DFT results

| compound | symmetry | system | functional | result |
|---|---|---|---|---|
| chalcopyrite Ga0.5Al0.5P | - | - | mBEEF | formation energy per atom -0.62 eV per atom |
| CaAu2In4 | Cmmm | - | DFT-r2SCAN | interband ε_2 at 3 eV 7.6; interband ε_2 at 5 eV 3.1 |
| Li2PdP2O7 | Imma | T = 600 K | DFT-r2SCAN | median mean free path (MFP) of heat-conducting phonons 13 nm; median phonon group velocity (heat-carrying modes) 2.4 km s⁻¹; median lifetime of heat-carrying phonons 4.6 ps |
| CsKCa2As2 | P4mm | - | r2SCAN+rVV10 shifted to the HSE06 gap | theoretical absorption edge offset above E_g 0.50 eV; direct absorption edge (α = 10 μm⁻¹) 2.79 eV; direct absorption coefficient at 589 nm 0.00 per μm; ideal solar cell efficiency for a 0.5 μm thick absorber with direct absorption only 11.1 % |
| Mg5Te4S | P21/m | - | r2SCAN+rVV10 | formation energy per atom -1.09 eV per atom |
| ZrFeCoSi2 | I-4m2 | - | DFT-r2SCAN | d_NN(Co–Si) 2.22 Å; d_NN(Fe–Si) 2.22 Å; d_NN(Zr–Si) 2.93 Å |
| Mg2FeNbO6 | R3 | T = 300 K | r2SCAN+U | median mean free path (MFP) of heat-conducting phonons 46 nm; median phonon group velocity (heat-carrying modes) 4.2 km s⁻¹; median lifetime of heat-carrying phonons 8.3 ps |
| YScIn2N4 | P2_1/m | La at the Y position (La_Y), substitution level 1/4 | DD-RSH-CAM | theoretical largest E_g near the Fermi energy 1.971 eV; theoretical HOMO-LUMO energy gap ΔE_HL 1.971 eV |
| Cs2LiAlP2 | Ibam | - | r2SCAN+rVV10 | hole DOS effective mass 5.0 m0; 300 K effective density of valence-band states N_V 2.8e+20 cm^-3; energy separation between the two highest valence bands 0.33 eV |
| Li3Ag5F8 | R-3m | - | DFT-r2SCAN | hole effective mass m_h* in the (001) plane 1.6 m0; m_h* (∥ c) 1.6 m0 |
| ZrWCoSi2(100) surface | I-4m2 | 3.7-Å-thick slab | DFT-PBEsol | surface energy γ 2.19 J m⁻² |
| Y2CuIn | Fm-3m | - | DFT-PBEsol | incompressibility 70 GPa |
| Os(0001)/B-ended NbB2(0001) | - | - | r2SCAN+rVV10 | work of separation W_sep 4.75 J m⁻²; W_ad (capped at 2γ_metal) 4.75 J m⁻²; Young contact angle θ_Y 72 deg; film–substrate separation 1.92 Å |
| Li3PSe4 | P-43m | - | PET-OMAD-S (machine-learned potential) | lowest zone-centre optic mode frequency (negative when imaginary) 36.35 cm^-1 |
| Y3Ag3TiS8 | R-3m | - | DFT-r2SCAN | energy above hull (E_hull) 65 meV atom⁻¹; E_coh 4.77 eV per atom; ρ_calc 4.47 g cm⁻³ |
| marcasite-type RuTe2 | Pnnm | - | HSE06 with spin–orbit coupling | Seebeck coefficient S_a of the undoped material at 600 K 391 uV/K; Seebeck coefficient S_a of the undoped material at 900 K 207 uV/K; intrinsic b-axis thermopower at 600 K 1 uV/K; intrinsic b-axis thermopower at 900 K -33 uV/K; Seebeck coefficient S_c of the undoped material at 600 K 427 uV/K; Seebeck coefficient S_c of the undoped material at 900 K 247 uV/K |